Formula  Space group  Case  Functional  Remark  Result
In2MgY3  Cmmm  -  r2SCAN  -  elastic constant (C44) 53.2 GPa; elastic constant (C55) 55.6 GPa; elastic constant (C66) 16.4 GPa
MnPdPtRh  Pmmm  -  r2SCAN + spin-orbit coupling  -  magnetic anisotropy constant 2.25 MJ/m³; magnetic anisotropy energy 0.81 meV per magnetic atom
Cd3HgS4  P-43m  Hg-site Li (Li_Hg)  DD-RSH-CAM  further charges may be stable  transition level above valence band (+1/-1) 0.57 eV; transition level below conduction band (+1/-1) 1.54 eV
a-(Ta0.53Nb0.47)2O5  -  -  r2SCAN+rVV10  a learned potential made the glass; the cells have voids; this method failed its lab check; its conductivities tend to be low  Allen-Feldman thermal conductivity (600 K) 0.731 W/(m K)
Nb5Te  Cmmm  -  r2SCAN  -  states at Fermi level with spin-orbit coupling 0.62 per eV per atom
CrO6RuSr2  C2/m  -  r2SCAN+U  -  site moments (Cr) 2.25 μB; site moments (Ru) -1.45 μB
Pb4PoS4Sn  R3m  -  r2SCAN+rVV10 shifted to the HSE06 gap  -  calculated onset above band gap 0.12 eV; onset of direct absorption at 10 per μm 1.42 eV; direct absorption at 589 nm 40 per μm; efficiency of an ideal solar cell 0.5 μm thick by direct absorption 15.3 %
NiAs-type AlP  -  P-site O (O_P), on 1 of 24 sublattice sites  SCAN  doubtful: it includes the strain energy of another functional's geometry  substitution energy -3.3 eV
Ca7Cl2H12  P-6  temperature: 300 K  r2SCAN  -  lattice thermal conductivity within one 100 nm grain (a) 4.0 W/(m K); lattice thermal conductivity within one 100 nm grain (b) 4.0 W/(m K); lattice thermal conductivity within one 100 nm grain (c) 7.8 W/(m K)
CoPtGa2O6  Pbcn  -  r2SCAN+U  the magnetic order is undecided  largest atomic moment 2.63 μB; magnetisation 0.00 T; lead of parallel spins over the best other order 0.0 meV per magnetic atom
Ba3Pa2As2O5  I4/mmm  -  r2SCAN  -  hole mass (in the ab plane) 0.39 m_e
Hf2GeSb3  P-4m2  -  r2SCAN  -  plasma frequency 3.60 eV; rms Fermi velocity 5.88 ×10⁵ m/s; resistivity times mean free path 24.8 ×10⁻¹⁶ Ω m²; lowest plasma frequency 2.11 eV; highest plasma frequency 4.15 eV; resistivity times mean free path along best axis 19.4 ×10⁻¹⁶ Ω m²